DFT results

Cs3NbO8 (I-42m, #121) by r2SCAN => unit cell volume 458.1 Å³, number of formula units Z 2, volume per atom 19.09 Å³
Ca2Ru2GeSi (P4mm, #99) by r2SCAN => unit cell volume 121.8 Å³, number of formula units Z 1
Pd2AgZn (P4/mmm, #123) by MACE-MPA-0 (machine-learned potential) => volume of the conventional unit cell (4 atoms) 62.37 Å³
EuVO2(SeO3)2 (P-1) by r2SCAN => unit-cell volume 648.5 Å³, number of formula units Z 4